Computed values

Compound, Symmetry, Functional, Result, expt.
C3HAg2N3O3, C2/c, r2SCAN+rVV10, E_above_hull 67 meV per atom; crystal binding energy relative to isolated atoms 5.09 eV per atom; mass per unit volume 4.36 g/cm3, -
ZnBe2Se3, Cc, DFT (r2SCAN), E_above_hull 14 meV per atom; crystal binding energy relative to isolated atoms 3.67 eV per atom; mass per unit volume 4.69 g/cm3, -
K4Mn3F10, I4/mmm, r2SCAN+U, E_above_hull 0.0 meV per atom; mass per unit volume 3.23 g/cm3, -
CaSb3O(PO4)3, P21/m, DFT (r2SCAN), E_above_hull 138 meV per atom; crystal binding energy relative to isolated atoms 4.92 eV per atom; mass per unit volume 3.86 g/cm3; SOC-corrected formation energy -2.072 eV per atom, -
KBa2InI6, R3, r2SCAN+rVV10, E_above_hull 91 meV per atom; crystal binding energy relative to isolated atoms 3.28 eV per atom; mass per unit volume 3.93 g/cm3; SOC-corrected formation energy -1.593 eV per atom, -
TiV3O8, P1, r2SCAN+U, E_above_hull 22 meV per atom; mass per unit volume 3.92 g/cm3, -
CuInIBr3, P1, r2SCAN+rVV10, E_above_hull 61 meV per atom; crystal binding energy relative to isolated atoms 2.79 eV per atom; mass per unit volume 4.74 g/cm3; SOC-corrected formation energy -0.669 eV per atom, -
Ba3CeTe7, Imm2, r2SCAN+rVV10, E_above_hull 60 meV per atom; crystal binding energy relative to isolated atoms 4.12 eV per atom; mass per unit volume 5.77 g/cm3; SOC-corrected formation energy -1.525 eV per atom, -
Ba3U2VO9, P-3m1, r2SCAN+U, E_above_hull 7 meV per atom; mass per unit volume 7.63 g/cm3, -
C6H4N2S2, P21/c, r2SCAN+rVV10, E_above_hull 270 meV per atom; crystal binding energy relative to isolated atoms 4.99 eV per atom; mass per unit volume 1.68 g/cm3, -
PaPuCl5, P21/m, r2SCAN+rVV10, E_above_hull 46 meV per atom; crystal binding energy relative to isolated atoms 4.70 eV per atom; mass per unit volume 5.97 g/cm3; SOC-corrected formation energy -2.208 eV per atom, -
LaY2ScSe6, R3, r2SCAN+rVV10, E_above_hull 90 meV per atom; crystal binding energy relative to isolated atoms 5.44 eV per atom; mass per unit volume 4.87 g/cm3, -
C10H13ClN2O3S, P21, r2SCAN+rVV10, E_above_hull 232 meV per atom; crystal binding energy relative to isolated atoms 4.62 eV per atom; mass per unit volume 1.54 g/cm3, -
Cs2MgCdBr6, R-3m, r2SCAN+rVV10, E_above_hull 12 meV per atom; crystal binding energy relative to isolated atoms 3.05 eV per atom; mass per unit volume 4.51 g/cm3, -
LaAlO3, Imma, DFT (r2SCAN), E_above_hull 0.0 meV per atom; crystal binding energy relative to isolated atoms 6.83 eV per atom; mass per unit volume 6.51 g/cm3, "LaAlO3 (pseudocubic perovskite, R-3c): density = 6.51 g/cm³ (single crystal, 298 K)"
Ba3MnThS6, R-3c, r2SCAN+rVV10, E_above_hull 1 meV per atom; crystal binding energy relative to isolated atoms 5.40 eV per atom; mass per unit volume 5.07 g/cm3; SOC-corrected formation energy -2.219 eV per atom, -